{"formula": "Fe8 Mg1 Ti3", "sg": "R3m, #160", "xc": "PBEsol+DMFT", "largest long-lived d-shell local moment in the paramagnetic state [μB]": 1.016, "max. d-shell μ_inst [μB]": 2.042, "quasiparticle mass enhancement 1/Z": 2.366}
{"formula": "C2 Hf1 V2", "sg": "R-3m, #166", "case": "uniaxial [11-20] strain of +1.5%", "xc": "PBEsol+DMFT", "largest long-lived d-shell local moment in the paramagnetic state [μB]": 0.122, "max. d-shell μ_inst [μB]": 1.758, "quasiparticle mass enhancement 1/Z": 1.201}
{"formula": "S3 Se1 Ti1 Zr1", "sg": "Cm, #8", "xc": "PBEsol+DMFT", "largest long-lived d-shell local moment in the paramagnetic state [μB]": 0.017, "max. d-shell μ_inst [μB]": 1.440}
{"formula": "Al1 Cr1 S3", "sg": "Cmc21, #36", "case": "in the CrAlSe3 lattice", "xc": "PBEsol+DMFT", "largest long-lived d-shell local moment in the paramagnetic state [μB]": 3.210, "max. d-shell μ_inst [μB]": 3.401}
{"formula": "Cd1 Fe1 Zn5", "sg": "Ama2, #40", "xc": "PBEsol+DMFT", "largest long-lived d-shell local moment in the paramagnetic state [μB]": 0.749, "max. d-shell μ_inst [μB]": 1.796, "quasiparticle mass enhancement 1/Z": 1.718}
{"formula": "B2 Fe3", "sg": "P4/mbm, #127", "xc": "PBEsol+DMFT", "largest long-lived d-shell local moment in the paramagnetic state [μB]": 1.122, "max. d-shell μ_inst [μB]": 2.030, "quasiparticle mass enhancement 1/Z": 2.725}
{"formula": "SrNiHgGa2", "sg": "P4/mmm", "xc": "PBEsol+DMFT", "largest long-lived d-shell local moment in the paramagnetic state [μB]": 0.033, "max. d-shell μ_inst [μB]": 0.952, "quasiparticle mass enhancement 1/Z": 1.068}
{"formula": "Ca1 Ir1 Ru1 Si2", "sg": "I-4m2, #119", "xc": "PBEsol+DMFT", "largest long-lived d-shell local moment in the paramagnetic state [μB]": 0.071, "max. d-shell μ_inst [μB]": 1.384, "quasiparticle mass enhancement 1/Z": 1.048}
{"formula": "Pd3 Sn1", "sg": "Fm-3m, #225", "xc": "PBEsol+DMFT", "largest long-lived d-shell local moment in the paramagnetic state [μB]": 0.016, "max. d-shell μ_inst [μB]": 0.673, "quasiparticle mass enhancement 1/Z": 1.030}
{"formula": "Co1 Ge1(100) surface", "sg": "Pnma, #62", "case": "d_slab = 8.0 Å", "xc": "PBEsol+DMFT", "largest long-lived d-shell local moment in the paramagnetic state [μB]": 0.764, "max. d-shell μ_inst [μB]": 1.551, "quasiparticle mass enhancement 1/Z": 2.329}
{"formula": "Al1 Mo4 Ti5", "sg": "P4/mmm, #123", "xc": "PBEsol+DMFT", "largest long-lived d-shell local moment in the paramagnetic state [μB]": 0.219, "max. d-shell μ_inst [μB]": 1.800, "quasiparticle mass enhancement 1/Z": 1.153}
{"formula": "Bi2 Ni9 Zn1", "sg": "P4/mmm, #123", "xc": "PBEsol+DMFT", "largest long-lived d-shell local moment in the paramagnetic state [μB]": 0.292, "max. d-shell μ_inst [μB]": 1.008, "quasiparticle mass enhancement 1/Z": 1.858}
{"formula": "Au2 Ge1 Mn1 Se4", "sg": "I-42m, #121", "xc": "PBEsol+DMFT", "largest long-lived d-shell local moment in the paramagnetic state [μB]": 4.797, "max. d-shell μ_inst [μB]": 4.819}
{"formula": "Ga1 Ni2 Zn1", "sg": "P63/mmc, #194", "xc": "PBEsol+DMFT", "largest long-lived d-shell local moment in the paramagnetic state [μB]": 0.057, "max. d-shell μ_inst [μB]": 0.952, "quasiparticle mass enhancement 1/Z": 1.270}
{"formula": "antiperovskite Co3ZnC", "case": "Cd(Zn) center, 12.5% Cd-doped", "xc": "PBEsol+DMFT", "largest long-lived d-shell local moment in the paramagnetic state [μB]": 0.388, "max. d-shell μ_inst [μB]": 1.443}
{"formula": "ZrNbCAs", "sg": "P63mc", "xc": "PBEsol+DMFT", "largest long-lived d-shell local moment in the paramagnetic state [μB]": 0.000, "max. d-shell μ_inst [μB]": 1.690, "quasiparticle mass enhancement 1/Z": 1.049}
{"formula": "Fe3 Mn2 Pt3", "sg": "R-3m, #166", "xc": "PBEsol+DMFT", "remark": "not the ground state", "largest long-lived d-shell local moment in the paramagnetic state [μB]": 3.413, "max. d-shell μ_inst [μB]": 3.611}
{"formula": "Co12 Ni1 Pt1 Rh2", "sg": "I4/mmm, #139", "xc": "PBEsol+DMFT", "largest long-lived d-shell local moment in the paramagnetic state [μB]": 0.795, "max. d-shell μ_inst [μB]": 1.655, "quasiparticle mass enhancement 1/Z": 2.161}
{"formula": "wurtzite MnS", "case": "pressurized to 6 GPa", "xc": "PBEsol+DMFT", "remark": "not the ground state", "largest long-lived d-shell local moment in the paramagnetic state [μB]": 0.509, "max. d-shell μ_inst [μB]": 2.030, "quasiparticle mass enhancement 1/Z": 1.627}
{"formula": "B8 Co3 Ni5", "sg": "Cm, #8", "xc": "PBEsol+DMFT", "largest long-lived d-shell local moment in the paramagnetic state [μB]": 0.177, "max. d-shell μ_inst [μB]": 1.422, "quasiparticle mass enhancement 1/Z": 1.271}
{"formula": "Ca1 Co1 In2", "sg": "Cmcm, #63", "xc": "PBEsol+DMFT", "largest long-lived d-shell local moment in the paramagnetic state [μB]": 0.429, "max. d-shell μ_inst [μB]": 1.417, "quasiparticle mass enhancement 1/Z": 1.510}
{"formula": "Sc2NiAs", "sg": "Amm2", "case": "-2% biaxial strain in the (001) plane", "xc": "PBEsol+DMFT", "largest long-lived d-shell local moment in the paramagnetic state [μB]": 0.041, "max. d-shell μ_inst [μB]": 1.018, "quasiparticle mass enhancement 1/Z": 1.069}
{"formula": "A15 Cr3Si", "xc": "PBEsol+DMFT", "largest long-lived d-shell local moment in the paramagnetic state [μB]": 0.151, "max. d-shell μ_inst [μB]": 1.916, "quasiparticle mass enhancement 1/Z": 1.242}
{"formula": "Cr2 N1", "sg": "P42/mnm, #136", "xc": "PBEsol+DMFT", "largest long-lived d-shell local moment in the paramagnetic state [μB]": 0.610, "max. d-shell μ_inst [μB]": 2.098, "quasiparticle mass enhancement 1/Z": 1.705}